Simulation summary

According to r²SCAN, La7Ga16ZrO36 [No. 1] has a conventional cell volume (60 atoms) of 774.0 Å³.

At the optPBE-vdW level, CuAlSe2 [No. 84] shows a cell volume V (8 atoms) of 215.6 Å³.

At the r²SCAN+rVV10 level, RbBiSeTe [No. 160] shows a volume of the unit cell (hexagonal axes) of 417.7 Å³ and a number of formula units Z of 3.

According to r²SCAN+D3(BJ), C5H4O3 [No. 14] has a unit cell volume of 460.0 Å³, a number of atoms in the cell of 48 and a volume per atom of 9.584 Å³.

According to GGA-PBE, Nb3Sb [Pm-3n] has a volume of the unit cell of 148.2 Å³ and a number of formula units Z of 2.

According to r²SCAN, Cs2LaBiSe4 [No. 10] has a volume of the conventional unit cell (Z = 1) of 283.2 Å³.

According to OFR2, Rb2GeSe2O8 [No. 166] has a volume of the conventional unit cell (hexagonal axes, Z = 3) of 593.9 Å³.

At the r²SCAN+U level, TlAgPuBr6 [No. 163] shows a volume of the unit cell (Z = 2) of 656.5 Å³.

According to r²SCAN+rVV10, CsNiTlAs2 [No. 63] has a volume of the conventional unit cell of 560.2 Å³ and a number of formula units Z of 4.

At the r²SCAN level, TaNbV4 [F-43m] shows a cell volume V of 359.9 Å³ and a number of formula units Z of 4.

According to SevenNet-l3i5 (machine-learned potential), Al3As2Sb [No. 156] has a unit-cell volume (6 atoms) of 155.4 Å³.

According to PET-MAD-S 1.6 (machine-learned potential), Ti2SiC [P4/mmm] has a cell volume of 52.84 Å³, a number of atoms in the cell of 4 and a volume per atom of 13.21 Å³.

At the SCAN level, antifluorite Mg2Ge [No. 225] shows a unit cell volume (Z = 4) of 256.6 Å³.

According to HSE, CoAl [No. 191] has a unit-cell volume (Z = 3) of 88.72 Å³.

According to r²SCAN+rVV10, Mg(NO3)2 [No. 164] has a cell volume V (9 atoms) of 109.7 Å³.

At the PET-OMat-S (machine-learned potential) level, TaRh2B4 [No. 71] shows a conventional cell volume of 134.4 Å³ and a number of formula units Z of 2.

According to rigid-ion Morse (force field), MgZn3O4 [No. 38] has a cell volume of 196.1 Å³ and a number of formula units Z of 2.

According to r²SCAN+D3(BJ)-ATM, ScAsO3 [No. 160] has a cell volume V (hexagonal axes) of 215.8 Å³, a number of atoms in the cell of 15 and a volume per atom of 14.39 Å³.

At the MACE-MPA-0 (machine-learned potential) level, RuCoZnGe [F-43m] shows a unit cell volume (16 atoms) of 207.6 Å³.

At the r²SCAN+U level, Pb2ThO4 [No. 135] shows a volume of the conventional unit cell of 614.6 Å³, a number of formula units Z of 4 and a volume per atom of 21.95 Å³.

At the r²SCANh level, calcite-type CdCO3 shows a cell volume V (hexagonal axes) of 342.6 Å³, a number of formula units Z of 6 and a volume per atom of 11.42 Å³.

At the GGA-PBE level, Sn4SiGe5 [No. 44] shows a unit-cell volume of 567.3 Å³ and a number of formula units Z of 2.

According to GGA-PBE, Cr [No. 229] (remark: doubtful) has a unit-cell volume (2 atoms) of 23.14 Å³.

According to HSE, Mo8CrW [No. 2] has a volume of the conventional unit cell of 150.7 Å³, a number of atoms in the cell of 10 and a volume per atom of 15.07 Å³.